- CoAu₃ (R-3m, No. 166): DFT-r2SCAN lowest optical phonon at the zone centre (negative if imaginary) 30.17 cm⁻¹
- BaH₂TeO₂F₄ (Pmn2₁, No. 31): DFT-r2SCAN (remark: without LO-TO splitting) top optical phonon 3545 cm-1
- Zn₂NiTa₂O₈ (C2/c, No. 15): r²SCAN+U bulk modulus 156 GPa
- MnTi₂Se₄ (C2/m, No. 12), parallel spin configuration: DFT-r2SCAN net moment 0.4 μB/atom
- CsYZnTe₃ (Cmcm, No. 63), T/K = 300: r²SCAN+rVV10 frequency below which heat is carried (50%) 36 cm-1, frequency below which heat is carried (90%) 111 cm-1
- Tm₅Ru₂ (C2/c, No. 15): DFT-r2SCAN permittivity at 633 nm (ε1) 3.5, permittivity at 633 nm (ε2) 21
- ZrHg₃ (Pm-3m, No. 221): PBEsol + spin-orbit coupling root mean square Fermi speed 0.41 ×10⁶ m/s, coupling weighted logarithmic mean phonon energy 8.3 meV, coupling weighted root mean square phonon energy 10 meV, lambda times mean square phonon energy 56 meV², phonon energy below which half of lambda lies 7.8 meV, highest phonon energy 20 meV
- Ca2Pd2ZnAl (Ibam): DFT-r2SCAN electrons per atom (filled shells, Pd 4d) 9.6, band centre from the Fermi level (filled shells, Pd 4d) -3.36 eV, electrons per atom (filled shells, Zn 3d) 10, band centre from the Fermi level (filled shells, Zn 3d) -7.38 eV, electrons per atom (filled shells, Al 3p) 2.5, band centre from the Fermi level (filled shells, Al 3p) -3.22 eV
- C₄H₁₂I₂CuN₂₀ (P4nc, No. 104): r²SCAN+D3(BJ)-ATM hole mass (harmonic mean over directions) 1.043 m_e, largest spin moment on one atom 0.679 μB
- AgSnAsSe3 (P21/m): r²SCAN+rVV10 bulk over shear modulus 1.72, longitudinal sound speed 3.00 km/s, transverse sound speed 1.72 km/s, mean sound speed 1.91 km/s, Debye temperature 197 K, minimum lattice thermal conductivity 0.43 W/(m K)
- ThVO₄Cl (C2/m, No. 12): r²SCAN+rVV10 bulk modulus 90 GPa
- Mg₄SeTe₃ (R3m, No. 160): DFT-PBEsol (remark: without LO-TO splitting) top optical phonon 302 cm-1
- YHfZr₂P₄ (P2/m, No. 10): DFT-r2SCAN mean interband ε2 from 800 to 2500 nm 14
- BaMnCuAs2 (I-4m2): r²SCAN + spin-orbit coupling orbital moments (spins along c, As) 0.003 μB
- RbTlCaBr₆ (P-31c, No. 163): r²SCAN+rVV10 energy above hull 29 meV/atom, cohesive energy 3.05 eV/atom, density 4.04 g/cm³, formation energy with spin-orbit coupling -1.450 eV/atom
- Sc₄SiSe₃ (I4/mmm, No. 139): DFT-r2SCAN nearest neighbours (Sc–Si) 2.61 Å, nearest neighbours (Sc–Se) 2.72 Å
- Cs₂Li₂SSe (P4mm, No. 99): mTASK hole mass (harmonic mean over directions) 1.371 m_e
- NaMgGaF6 (P-31c): DFT-HSE06 computed band gap 8.8 eV
- BaCaRu2O8 (P-1), Cl substituting for O (4-fold site), 1 in 24: HSE12 computed widest gap near the Fermi level 2.616 eV, computed gap between filled and empty levels 2.616 eV, net spin moment of the cell 11 μB, largest spin moment on one atom 0.969 μB
- Mg₄Ru (I4/m, No. 87): DFT-r2SCAN states at the Fermi level 0.43 per eV per atom
- GeSbTe₃ (R3m, No. 160): r²SCAN+rVV10 bulk modulus 33 GPa
- HfSn2 (P6/mmm): r²SCAN+rVV10 net moment 0.0 μB/atom
- full-Heusler YPd₂Sb (1 0 0), YSb termination above 2 Pd: DFT-r2SCAN work function 2.8 eV
- HfNiAs (P-6m2, No. 187): DFT-r2SCAN field gradient Vzz (Hf) 1.33 ×10²¹ V/m², field gradient's asymmetry (Hf) 0.00, quadrupole coupling size (Hf) 108 MHz, highest NQR line (Hf) 23.2 MHz, field gradient Vzz (Ni) -2.28 ×10²¹ V/m², field gradient's asymmetry (Ni) 0.00
- Cu₂CdGeSe₂S₂ (Fmm2, No. 42), Mg substitutional on Cu (MgCu): r²SCAN with HSE06 band edges transition level above valence band (+1/0) 1.21 eV, transition level below conduction band (+1/0) 0.01 eV
- C₁₉H₁₁N₃ (P-1, No. 2): r²SCAN+rVV10 electrons per atom (filled shells, C 2p) 2.7, band centre from the valence band top (filled shells, C 2p) -5.33 eV, electrons per atom (filled shells, H 1s) 0.7, band centre from the valence band top (filled shells, H 1s) -6.19 eV, electrons per atom (filled shells, N 2p) 3.5, band centre from the valence band top (filled shells, N 2p) -4.15 eV
- MgIn₂SnAs₄ (I-42m, No. 121): r²SCAN + spin-orbit coupling valence split off energy 0.32 eV, valence spin splitting 0.00 meV, conduction spin splitting 0.00 meV, conduction spin splitting coefficient α 0.05 eV Å
- LaYS₂F₂ (P4mm, No. 99), p-type conduction: r²SCAN + spin-orbit coupling Seebeck coefficient at 600 K (doping 1e+18 per cm³) 716 μV/K, Seebeck coefficient at 600 K (doping 1e+19 per cm³) 518 μV/K, Seebeck coefficient at 600 K (doping 1e+20 per cm³) 324 μV/K, Seebeck coefficient at 600 K (doping 1e+21 per cm³) 152 μV/K
- CaLaRu₂Si₄ (Pm, No. 6): DFT-r2SCAN absorption of a small sphere in water (400 to 700 nm) 14 μm²/μm³, absorption of a small sphere in water (700 to 1350 nm) 7.6 μm²/μm³
- Rb4PdO2 (R-3m): r²SCAN+rVV10 shifted to the HSE06 gap computed onset above band gap 0.36 eV, onset of direct absorption at 10 per μm 3.04 eV, direct absorption at 589 nm 0.00 per μm, efficiency of an ideal solar cell 0.5 μm thick by direct absorption 9.0 %
- CrCoRuAl (F-43m): DFT-r2SCAN mean electron mass 2.20 m_e
- LuCu₂O₄ (C2/c, No. 15), T/K = 300: DFT-r2SCAN lattice thermal conductivity within one 100 nm grain (a) 7.0 W/(m K), lattice thermal conductivity within one 100 nm grain (b) 7.7 W/(m K), lattice thermal conductivity within one 100 nm grain (c) 7.0 W/(m K)